First-principles data

Formula, Space group, Method, Remark, Result
NiPd5, C2/m, DFT (r2SCAN), -, volume of the conventional unit cell (Z = 2) 173.2 Å³
PdPtSi2, P2_1/m, DFT-PBE, -, unit cell volume (8 atoms) 121.8 Å³; volume per atom 15.22 Å³
BiInO3, R3c, r2SCAN+rVV10, -, "unit-cell volume (hexagonal axes, Z = 6) 427.5 Å³; volume per atom 14.25 Å³"
HfSc2Se4, Cmmm, DFT (r2SCAN), -, unit cell volume 314.9 Å³; number of atoms in the cell 14
HfS5Tb2, Pnma, DFT (r2SCAN), -, cell volume (Z = 4) 649.9 Å³
Sr3Ca2Bi2O2, P-4m2, DFT (r2SCAN), -, unit cell volume 243.5 Å³; number of atoms in the cell 9
D023 MnPd3, I4/mmm, DFT (r2SCAN), -, unit cell volume 238.1 Å³; number of formula units Z 4
CrN3NbTi, P3m1, PET-OMat-S (machine-learned potential), -, conventional cell volume (Z = 1) 58.70 Å³; volume per atom 9.783 Å³
CsPbI2Cl, P4/mmm, DFT-PBE, -, cell volume V (5 atoms) 236.4 Å³
Pd3Pb3Bi4, I4/m, r2SCAN+rVV10, -, volume of the conventional unit cell 2060 Å³; number of atoms in the cell 80
CsCl-type FeTi, -, DFT-PBE, -, unit cell volume 25.86 Å³; number of atoms in the cell 2
La4N6O5Si4, P2_13, DFT (r2SCAN), -, volume of the conventional unit cell (Z = 4) 1099 Å³; volume per atom 14.46 Å³
ordered Ba0.5Sr0.5MnO3, P4/mmm, DFT-PBE, not the ground state, unit-cell volume (10 atoms) 120.5 Å³
AsCdGaS, R3m, HSE06+D3, -, volume of the unit cell (hexagonal axes) 277.6 Å³; number of atoms in the cell 12
B2 LuIr, Pm-3m, vdW-DF3-opt2, -, conventional cell volume (2 atoms) 37.00 Å³
PbTe, P6_3/mmc, r2SCAN+rVV10, -, cell volume 275.5 Å³; number of atoms in the cell 8
AsBi5Sr8, I-4, DFT-PBEsol, -, volume of the unit cell (Z = 2) 977.5 Å³; volume per atom 34.91 Å³
CoFe2O4, F-43m, DFT-PBE, -, unit cell volume 588.0 Å³; number of atoms in the cell 56; volume per atom 10.50 Å³
Ge2HfO8Si, Cmmm, DFT-PBEsol, -, unit cell volume (Z = 2) 233.1 Å³; volume per atom 9.714 Å³
Ga3Ta2, P4/m, PET-MAD-S 1.6 (machine-learned potential), -, unit-cell volume (10 atoms) 159.7 Å³
InP, -, SCAN, -, volume of the unit cell 203.3 Å³; number of formula units Z 4; volume per atom 25.42 Å³
KNbO6W, Cc, DFT (r2SCAN), -, unit cell volume (Z = 4) 567.4 Å³
lithium niobate-type GeO3Zn, -, DFT (r2SCAN), -, "conventional cell volume (hexagonal axes, 30 atoms) 284.4 Å³"
Ga31O48Y, P1, r2SCANh, -, unit cell volume (Z = 1) 753.6 Å³
Hg4MnSe4Te, I-4, hybrid DFT (HSE06), -, volume of the conventional unit cell 595.7 Å³; number of formula units Z 2
Ga2MnNi3, P-3m1, SevenNet-0 (machine-learned potential), -, volume of the unit cell 73.45 Å³; number of atoms in the cell 6; volume per atom 12.24 Å³
CaYSbS, R3m, rev-vdW-DF2, -, "unit cell volume (hexagonal axes, Z = 3) 315.4 Å³; volume per atom 26.28 Å³"
anti-K2NiF4-type Br2K4O, -, r2SCAN+rVV10, -, unit cell volume 424.9 Å³; number of atoms in the cell 14
LaPd3S4, Pm-3n, DFT-PBE, -, volume of the unit cell (Z = 2) 313.0 Å³
As3Ba2Pd2Pt2, I-4m2, HSE12s, -, volume of the unit cell 394.8 Å³; number of formula units Z 2
C10H5F3N4S, P-1, r2SCAN+rVV10, -, unit cell volume (46 atoms) 491.3 Å³
PdZr2, I4/mcm, BLYP, -, unit-cell volume 253.6 Å³; number of atoms in the cell 12